tetragonal Al₈Fe₄Hf in I4/mmm, (110) facet, outermost layer half a plane of Fe, subsurface 2 Al | r2SCAN | change in distance of the outermost Fe atoms from the slab midplane on relaxation: -0.16 Å
Ba2NbO4 in I4/mmm | MACE-MPA-0 (machine-learned potential) | single-crystal elastic constant C44: 39.09 GPa | ν_H: 0.268 | longitudinal acoustic velocity (polycrystalline average): 4.778 km/s | transverse elastic wave velocity in the polycrystal: 2.689 km/s | Debye temperature derived from elastic moduli: 346.5 K
hexagonal Al₂AuCuO₄ in P-6m2 | r2SCAN + spin-orbit coupling (remark: The undoped crystal's own electrons and holes change the coefficient by 10 μV/K or more up to 10¹⁸ per cm³ at 900 K, and the second set's often at heavier doping and lower temperature too. Those values hang on the gap, and on giving electrons and holes the same relaxation time. r2SCAN usually makes a gap too narrow. HSE06 gives these bands a gap of 2.11 eV) | relaxation-time-normalized electrical conductivity of the undoped crystal at 900 K: 0.0043 ×10¹⁸ per Ω m s
monoclinic ThAsO₄Cl in C2/m | r2SCAN | mean Bader effective charge Q_B of Th: 2.89 e | mean Bader effective charge Q_B of As: 2.90 e | mean Bader effective charge Q_B of O: -1.27 e | mean Bader effective charge Q_B of Cl: -0.71 e
Li3CeP2 in P-3m1 | r2SCAN | formation energy: -1.14 eV/atom
tetragonal AuIrSc₂C in P4/mmm | r2SCAN | Sc 3d contribution to N(E_F) in states per eV per Sc atom: 0.34 | Ir 5d contribution to N(E_F) in states per eV per Ir atom: 0.25 | Au 5d contribution to N(E_F) in states per eV per Au atom: 0.044 | C 2p contribution to N(E_F) in states per eV per C atom: 0.058
Rb4CrBr6 in P4/mnc | r2SCAN+U+rVV10 | E_above_hull: 17 meV/atom | mass per unit volume: 3.89 g/cm³
monoclinic LaNaSiS₄ in P2₁ | r2SCAN | cell volume per atom: 24.2 Å³ per atom